When Sn2Pd in Cmce, #64 is calculated with r²SCAN, the bulk modulus B is 93 GPa.

We ran r²SCAN on Ge3Te4 in C2/m, #12 and found that its bulk modulus B is 17 GPa.

We ran r²SCAN on PtPd2Nb2 in Immm, #71 and found that its bulk modulus B is 227 GPa.

When CuCaCN in P4/nmm, #129 is calculated with PBEsol, the bulk modulus B is 134 GPa.

When Al2Au4TiSc in P4/mmm, #123 is calculated with PBEsol, the bulk modulus B is 144 GPa.

When Pt7Mn in I4/mmm, #139 is calculated with PET-OMat-S (machine-learned potential), the bulk modulus B is 198 GPa.

We ran r²SCAN on Ag2Sb2S5 in P-1, #2 and found that its bulk modulus B is 28 GPa.

We ran r²SCAN on Ta3Rh in Pm-3n and found that its bulk modulus B is 238 GPa.

We ran PET-OMat-S (machine-learned potential) on Al3PdIr2Zr3 in P-62m, #189 and found that its bulk modulus B is 146 GPa.

We ran r²SCAN on BaFe2In9 in P6/mmm and found that its bulk modulus B is 48 GPa.

We ran r2SCAN+U on V5Li4O10 in P-1, #2 and found that its bulk modulus B is 115 GPa.

We ran r²SCAN on NiCu2O4 in C2/m, #12 and found that its bulk modulus B is 115 GPa.

We ran PBEsol on CuFeAg2P2O8 in P-4, #81 (at the lattice parameters of Ag2FeCuAs2O8) and found that its bulk modulus B is 46 GPa.

When Nb4FeMnO12 in P2_12_12, #18 is calculated with r2SCAN+U, the bulk modulus B is 152 GPa.

We ran r²SCAN on Cu2Ru3Ba in P6/mmm, #191 and found that its bulk modulus B is 143 GPa.

We ran r²SCAN on ordered Ba0.5Sr0.5ZrO3 in P4/mmm, #123 and found that its bulk modulus B is 164 GPa.

When CoLiAs in P4/nmm, #129 is calculated with r²SCAN, the bulk modulus B is 61 GPa.

We ran r²SCAN on Ga6RuLa2 in Fm-3m, #225 and found that its bulk modulus B is 93 GPa.

We ran r2SCAN+rVV10 on InAsSe in Pnma, #62 and found that its bulk modulus B is 23 GPa.

We ran r²SCAN on CuMgP in P4/nmm, #129 and found that its bulk modulus B is 100 GPa.

When Zr15GeO32 in P1, #1 is calculated with r²SCAN, the bulk modulus B is 206 GPa.

When HgYCsSe3 in Cmcm, #63 is calculated with r2SCAN+rVV10, the bulk modulus B is 28 GPa.

We ran r²SCAN on Sn3Ti5Si in P6_3/mcm, #193 and found that its bulk modulus B is 121 GPa.

We ran PET-OMat-S (machine-learned potential) on PtTiNb6 in Pm-3, #200 and found that its bulk modulus B is 165 GPa.